Sr3Ca3SnS8 (space group R-3m), +3% uniaxial strain along [11-20] / PBEsol / lowest zone-centre optic mode frequency (negative when imaginary) 73.32 cm⁻¹
Si2TeS3 (space group Cm) / r²SCAN+D4 (remark: doubtful: the cell and its end members may not have kept one structure) / SiS2–SiTe2 mixing energy (Ibam endmembers as reference) 26.30 meV atom⁻¹
Tl2SrCl4 (space group P4122) / r²SCAN+rVV10 / E_f -1.88 eV/atom
RuInO4 (space group P2/c) / optB88-vdW (remark: not the ground state) / average DOS within approximately ±0.4 eV of the Fermi level 0.655 states/eV per atom / spin polarisation in the vicinity of the Fermi level 4.31 % / largest local spin magnetic moment μ_spin 0.913 μ_B
Cs4CaNi3F12 (space group R-3m) / HSE06 / electronic part of the relative permittivity (εel) 2.34 / refractive index (RI) 1.53 / birefringence magnitude 0.011 / normal-incidence reflectance below the band gap 0.044 / electronic part of the polarisability (αel) 24.7 Å³ per formula unit
Bi2CmO4Cl (space group P4/mmm) / r2SCAN / absolute local spin moment on curium including SOC 6.30 μ_B
BaRhIrCu (space group R3m) / r2SCAN / EFG Vzz (Ba) -17.8 ×10²¹ V/m² / EFG asymmetry (Ba) 0.00 / magnitude of e²qQ/h at the Ba site 101 MHz / highest Ba NQR frequency 50.7 MHz / EFG asymmetry (Rh) 0.00
SnGe8C (space group R3m), (11-20) surface, 3.9 Å film / r2SCAN / average nearest-neighbor distance ⟨dNN⟩ 2.310 Å / height difference between the highest and lowest nuclei in the film 3.746 Å / minimum nearest-neighbour distance 1.904 Å
Sc6P2S (space group P21/c) / r2SCAN / ħω_p 1.69 eV / rms Fermi velocity ⟨v_F²⟩^(1/2) 1.57 ×10⁵ m/s / bulk resistivity × electron mean free path 29.7 ×10⁻¹⁶ Ω m² / ħω_p,min 1.61 eV / maximum Drude plasma frequency 1.78 eV / ρλ product along the best axis 25.7 ×10⁻¹⁶ Ω m²
HfSn2S5Se (space group Cm), -3% uniaxial strain along [001] / PET-MAD-S 1.6+D3(BJ) (machine-learned potential) / lowest zone-centre optic mode frequency (negative when imaginary) 43.93 cm⁻¹
Ga2GeO5 (space group P-1) / r²SCAN+U / density 5.74 g/cm^3; vs measured: Ga2GeO5 (Pnnm): density = 4.98 g/cm³
BaHf2O5 (space group C2/m), Nb_Hf center, site 4i at 0.46 0 0.29 / HSE06 (remark: further charges may be stable) / (+/0) donor level above the valence band 3.64 eV / (+/0) donor level below the conduction band 1.47 eV / (0/-) acceptor level above the valence band 4.51 eV / (0/-) acceptor level below the conduction band 0.60 eV